{"compound": "L11 CoPt", "space_group": "R-3m", "method": "DFT-PBE", "magnetic moment per formula unit [μB]": 2.12}